r2SCAN+U+rVV10 predicts that hexagonal Cl12 Mn3 Tl5 in P-62m, no. 189 has a volume of the unit cell of 527.4 Å³ and a number of atoms in the cell of 20. HSE06 predicts that tetragonal Cu4 Ni1 Pt2 Rh1 in I4/mmm, no. 139 has a unit cell volume of 206.2 Å³ and a number of atoms in the cell of 16. r2SCAN predicts that monoclinic Cd1 Cl2 O1 Pb1 in P2_1/c, no. 14 has a cell volume (20 atoms) of 459.0 Å³. PBEsol predicts that trigonal Al1 As2 B3 N2 in P3m1, no. 156 has a unit cell volume (Z = 1) of 88.66 Å³. r2SCAN gives Cu3SeS in Ama2 a unit cell volume of 410.4 Å³ and a number of atoms in the cell of 20. B3LYP predicts that alpha-Sc has a unit cell volume of 50.22 Å³, a number of atoms in the cell of 2 and a volume per atom of 25.11 Å³. r2SCAN+rVV10 gives orthorhombic Mg2 N3 V1 in Cmc2_1, no. 36 a volume of the conventional unit cell (Z = 4) of 285.8 Å³ and a volume per atom of 11.91 Å³. PET-MAD-S 1.6 (machine-learned potential) predicts that monoclinic Li2 N5 Ta3 in C2/m, no. 12 has a conventional cell volume (Z = 4) of 397.4 Å³. r2SCAN gives Fe6CuInN2 in Fm-3m a volume of the conventional unit cell of 453.2 Å³ and a number of atoms in the cell of 40. r2SCAN predicts that InGa2AlP4 in P-4m2 has a conventional cell volume of 172.8 Å³, a number of formula units Z of 1 and a volume per atom of 21.59 Å³. r2SCAN gives Ti2VC2Si in P63mc a volume of the conventional unit cell (12 atoms) of 136.9 Å³. r2SCAN predicts that Nb2CS MAX phase has a unit cell volume of 110.5 Å³, a number of atoms in the cell of 8 and a volume per atom of 13.81 Å³. r2SCAN+rVV10 gives monoclinic Cr2 Fe1 Se4 in C2/m, no. 12 a volume of the conventional unit cell (Z = 2) of 266.8 Å³. PBEsol gives cubic F1 H1 Sr1 in F-43m, no. 216 a cell volume V (12 atoms) of 192.3 Å³. PBEsol predicts that La2AuCdSi2 in P-6m2 has a conventional cell volume (6 atoms) of 140.3 Å³ and a volume per atom of 23.38 Å³. LDA gives trigonal Al2 B1 In1 N4 in P3m1, no. 156 a unit cell volume of 82.15 Å³ and a number of atoms in the cell of 8. HSEsol+SOC gives tetragonal Ca1 La1 Se2 in P4/mmm, no. 123 a volume of the conventional unit cell of 106.0 Å³, a number of formula units Z of 1 and a volume per atom of 26.50 Å³. WC gives orthorhombic Pd1 Y1 in Cmcm, no. 63 a volume of the unit cell of 172.7 Å³ and a number of formula units Z of 4. r2SCAN+rVV10 gives monoclinic Cr1 Fe1 Rb1 Te3 in P2_1/m, no. 11 a unit-cell volume (12 atoms) of 358.4 Å³. r2SCAN gives Hf2Rh5PtB in I4mm a volume of the unit cell (Z = 2) of 257.9 Å³ and a volume per atom of 14.33 Å³. r2SCAN predicts that cubic Pt1 Ti3 in Pm-3n, no. 223 has a conventional cell volume (Z = 2) of 126.9 Å³ and a volume per atom of 15.87 Å³. HSE06 gives monoclinic Ni1 Pb15 S32 in C2, no. 5 a unit cell volume (Z = 2) of 2270 Å³. PBEsol gives monoclinic Cd1 In2 Mg1 O8 Sc2 in Pm, no. 6 a unit cell volume of 183.8 Å³ and a number of atoms in the cell of 14. PBE predicts that La2NiZnSe6 in R-3 has a conventional cell volume (hexagonal axes, Z = 3) of 690.0 Å³ and a volume per atom of 23.00 Å³. HSE06 predicts that rhombohedral I1 O3 Tl1 in R3m, no. 160 has a volume of the conventional unit cell (hexagonal axes) of 292.3 Å³, a number of atoms in the cell of 15 and a volume per atom of 19.49 Å³. r2SCAN gives trigonal K1 Pt1 Sr2 Y1 Zn3 in P3m1, no. 156 a volume of the conventional unit cell of 265.6 Å³ and a number of atoms in the cell of 8. r2SCAN+rVV10 gives orthorhombic Ca1 Na1 Sb1 in Pnma, no. 62 a conventional cell volume (12 atoms) of 344.2 Å³ and a volume per atom of 28.68 Å³. r2SCAN+rVV10 gives tetragonal Al2 Cu1 N4 P1 in I-4, no. 82 a volume of the conventional unit cell (Z = 2) of 157.9 Å³. PET-MAD-S 1.6 (machine-learned potential) gives B32 LiZn a unit cell volume of 227.9 Å³ and a number of atoms in the cell of 16. r2SCAN predicts that NaCaTi3NbV2Co6Sb8 in Pm has a unit cell volume of 421.1 Å³ and a number of formula units Z of 1. PBE predicts that Ta6Co16Si7 in Fm-3m has a volume of the unit cell (116 atoms) of 1390 Å³ and a volume per atom of 11.98 Å³. LDA predicts that orthorhombic C3 Nb1 Si1 V3 in Immm, no. 71 has a cell volume V (Z = 2) of 170.1 Å³ and a volume per atom of 10.63 Å³.